r2SCAN gives monoclinic Ni3 Pt4 Ru2 [C2/m, #12] an average Bader volume of Ni of 10.1 Å3, an average Bader volume of Ru of 13.5 Å3 and an average Bader volume of Pt of 16.0 Å3.
r2SCAN predicts that HfTi2Ni2Pd2As4 [Pm] has an average Bader volume of Hf of 13.4 Å3, an average Bader volume of Ti of 10.5 Å3, an average Bader volume of Ni of 13.1 Å3, an average Bader volume of Pd of 17.4 Å3 and an average Bader volume of As of 20.2 Å3.
r2SCAN+rVV10 gives Na3CePu2Se6 [C2/m] an average Bader volume of Na of 9.7 Å3, an average Bader volume of Ce of 21.1 Å3, an average Bader volume of Pu of 21.6 Å3 and an average Bader volume of Se of 37.9 Å3.
r2SCAN gives trigonal Cu2 K1 Li1 Se2 [P-3m1, #164] an average Bader volume of K of 20.8 Å3, an average Bader volume of Li of 3.7 Å3, an average Bader volume of Cu of 16.7 Å3 and an average Bader volume of Se of 30.5 Å3.
r2SCAN gives Ag4Zn8Al [Pmm2] an average Bader volume of Ag of 18.2 Å3, an average Bader volume of Zn of 14.6 Å3 and an average Bader volume of Al of 14.6 Å3.
r2SCAN predicts that Mg5VRh6 [Cmmm] has an average Bader volume of Mg of 5.1 Å3, an average Bader volume of V of 9.7 Å3 and an average Bader volume of Rh of 23.1 Å3.
r2SCAN+rVV10 gives Mg3CdCl8 [R-3m] an average Bader volume of Mg of 5.5 Å3, an average Bader volume of Cd of 15.4 Å3 and an average Bader volume of Cl of 30.1 Å3.
r2SCAN+U gives Tl2Pu3TeO12 [P-1] an average Bader volume of Tl of 36.0 Å3, an average Bader volume of Pu of 15.3 Å3, an average Bader volume of Te of 8.6 Å3 and an average Bader volume of O of 16.2 Å3.
r2SCAN gives monoclinic N3 Sr2 Ta1 [C2/c, #15] an average Bader volume of Sr of 18.4 Å3, an average Bader volume of Ta of 12.3 Å3 and an average Bader volume of N of 19.2 Å3.
r2SCAN gives trigonal Co2 Pt3 Ti4 [P-3m1, #164] an average Bader volume of Ti of 9.4 Å3, an average Bader volume of Co of 14.4 Å3 and an average Bader volume of Pt of 22.4 Å3.
r2SCAN predicts that rhombohedral Ca1 La3 Ni14 [R3m, #160] has an average Bader volume of Ca of 12.1 Å3, an average Bader volume of La of 19.4 Å3 and an average Bader volume of Ni of 13.6 Å3.
r2SCAN predicts that La5Pt2In [I4/mcm] has an average Bader volume of La of 26.7 Å3, an average Bader volume of Pt of 32.2 Å3 and an average Bader volume of In of 42.9 Å3.
r2SCAN+rVV10 gives C21H23NO5S [P1] an average Bader volume of C of 9.7 Å3, an average Bader volume of H of 6.5 Å3, an average Bader volume of O of 15.8 Å3, an average Bader volume of N of 12.1 Å3 and an average Bader volume of S of 27.0 Å3.
r2SCAN gives tetragonal Ca5 Ge1 Pt2 [I4/mcm, #140] an average Bader volume of Ca of 16.1 Å3, an average Bader volume of Pt of 37.8 Å3 and an average Bader volume of Ge of 52.9 Å3.
r2SCAN predicts that tetragonal Al2 Co1 Ru1 [P4/mmm, #123] has an average Bader volume of Co of 17.6 Å3, an average Bader volume of Ru of 21.8 Å3 and an average Bader volume of Al of 5.2 Å3.
r2SCAN+rVV10 predicts that monoclinic Ag2 Au1 Te2 [C2/m, #12] has an average Bader volume of Ag of 19.7 Å3, an average Bader volume of Au of 24.7 Å3 and an average Bader volume of Te of 28.1 Å3.
r2SCAN predicts that cubic Ba1 Gd2 O4 [Fd-3m, #227] has an average Bader volume of Ba of 28.4 Å3, an average Bader volume of Gd of 15.3 Å3 and an average Bader volume of O of 17.3 Å3.
r2SCAN+U+rVV10 gives monoclinic Cr1 O15 P5 [P2_1/m, #11] an average Bader volume of Cr of 6.8 Å3, an average Bader volume of P of 2.9 Å3 and an average Bader volume of O of 16.5 Å3.
r2SCAN predicts that monoclinic Ni1 Pd1 Si2 [P2_1/m, #11] has an average Bader volume of Ni of 12.2 Å3, an average Bader volume of Pd of 16.7 Å3 and an average Bader volume of Si of 12.3 Å3.
r2SCAN predicts that monoclinic As3 Cu1 Ge2 [Cc, #9] has an average Bader volume of Cu of 15.7 Å3, an average Bader volume of Ge of 19.7 Å3 and an average Bader volume of As of 25.6 Å3.
r2SCAN+rVV10 gives orthorhombic Cl5 Sc1 Tl2 [Cmcm, #63] an average Bader volume of Tl of 32.9 Å3, an average Bader volume of Sc of 9.8 Å3 and an average Bader volume of Cl of 31.7 Å3.
r2SCAN gives Y2TiPt2In3 [Amm2] an average Bader volume of Y of 15.2 Å3, an average Bader volume of Ti of 11.7 Å3, an average Bader volume of Pt of 26.7 Å3 and an average Bader volume of In of 25.7 Å3.
r2SCAN predicts that orthorhombic Al1 Ga3 Hf3 [Cmcm, #63] has an average Bader volume of Hf of 16.2 Å3, an average Bader volume of Ga of 21.7 Å3 and an average Bader volume of Al of 11.9 Å3.
r2SCAN predicts that orthorhombic Ag1 As1 Mg1 [Pnma, #62] has an average Bader volume of Mg of 6.7 Å3, an average Bader volume of Ag of 20.1 Å3 and an average Bader volume of As of 30.2 Å3.
r2SCAN predicts that orthorhombic Au4 In3 Si1 [Pmm2, #25] has an average Bader volume of Au of 22.7 Å3, an average Bader volume of In of 18.0 Å3 and an average Bader volume of Si of 16.0 Å3.
r2SCAN gives orthorhombic Ag1 La4 Ni2 [Cmcm, #63] an average Bader volume of La of 27.6 Å3, an average Bader volume of Ni of 25.5 Å3 and an average Bader volume of Ag of 36.0 Å3.
r2SCAN+rVV10 predicts that Pb2MgCl6 [P42/mnm] has an average Bader volume of Pb of 24.4 Å3, an average Bader volume of Mg of 5.6 Å3 and an average Bader volume of Cl of 33.8 Å3.
r2SCAN+rVV10 gives triclinic C10H12N2O4S [P-1, #2] an average Bader volume of C of 8.3 Å3, an average Bader volume of H of 5.6 Å3, an average Bader volume of O of 14.8 Å3, an average Bader volume of N of 16.1 Å3 and an average Bader volume of S of 24.3 Å3.
r2SCAN predicts that monoclinic Ca1 Ga1 Mg1 Pt1 [C2/m, #12] has an average Bader volume of Ca of 14.5 Å3, an average Bader volume of Mg of 12.2 Å3, an average Bader volume of Pt of 37.3 Å3 and an average Bader volume of Ga of 20.0 Å3.
r2SCAN predicts that tetragonal Ag2 Au1 Mg1 [I-4m2, #119] has an average Bader volume of Mg of 5.9 Å3, an average Bader volume of Ag of 19.5 Å3 and an average Bader volume of Au of 24.5 Å3.
r2SCAN predicts that hexagonal Ti1 Zn3 Zr5 [P6_3/mcm, #193] has an average Bader volume of Zr of 18.4 Å3, an average Bader volume of Ti of 16.2 Å3 and an average Bader volume of Zn of 22.6 Å3.
r2SCAN predicts that tetragonal Ag1 Cs1 H2 [I-42d, #122] has an average Bader volume of Cs of 34.8 Å3, an average Bader volume of Ag of 25.0 Å3 and an average Bader volume of H of 9.2 Å3.